With HSE06+D3, we obtain for alpha-NaVO3 a unit-cell volume (40 atoms) of 534.0 Å³ and a volume per atom of 13.35 Å³.
Calculations on SrAuGaN (space group P4/nmm, No. 129) with PET-MAD-S 1.6 (machine-learned potential) yield a unit-cell volume (Z = 2) of 153.2 Å³.
With r²SCAN, we obtain for LiSrCd4 (space group P-6m2) a unit-cell volume of 145.7 Å³, a number of atoms in the cell of 6 and a volume per atom of 24.28 Å³.
With r²SCAN, we obtain for Cd2LaPt (space group Cmcm, No. 63) a unit-cell volume (Z = 4) of 373.4 Å³ and a volume per atom of 23.34 Å³.
With GGA-PBEsol, we obtain for YZnSn2 (space group P4/nmm, No. 129) a unit-cell volume of 179.2 Å³, a number of atoms in the cell of 8 and a volume per atom of 22.40 Å³.
With GGA-PBEsol, we obtain for YLuSc2InN5 (space group C2) a unit-cell volume of 499.7 Å³ and a number of atoms in the cell of 40.
Calculations on Sc6Ni2Ru3 (space group Immm, No. 71) with r²SCAN yield a unit-cell volume of 380.2 Å³ and a number of atoms in the cell of 22.
Calculations on BaSrTi2N4 (space group I-4, No. 82) with GGA-PBEsol yield a unit-cell volume of 255.1 Å³, a number of formula units Z of 2 and a volume per atom of 15.94 Å³.
With r²SCAN, we obtain for BaAu4In2Bi (space group R-3m, No. 166) a unit-cell volume (hexagonal axes, Z = 3) of 609.8 Å³ and a volume per atom of 25.41 Å³.
With PW91, we obtain for SiO2 (space group I41/amd) a unit-cell volume (Z = 4) of 106.9 Å³.
With AM05, we obtain for InGaNAs (space group P3m1, No. 156) a unit-cell volume of 76.95 Å³ and a number of atoms in the cell of 4.
With HSE, we obtain for MgBe2N2 (space group P-3m1, No. 164) a unit-cell volume of 37.58 Å³ and a number of atoms in the cell of 5.
With r²SCAN, we obtain for Ba3AuGa (space group Fmmm) a unit-cell volume of 1448 Å³ and a number of atoms in the cell of 40.
Calculations on LaPb (space group Pm-3m, No. 221) with GGA-PBEsol yield a unit-cell volume of 62.01 Å³ and a number of formula units Z of 1.
Calculations on Cu3V4Se8 (space group Cm, No. 8) with r²SCAN yield a unit-cell volume (Z = 2) of 588.9 Å³.
With r²SCAN, we obtain for AcVO4 (space group I41/amd, No. 141) a unit-cell volume of 392.2 Å³ and a number of atoms in the cell of 24.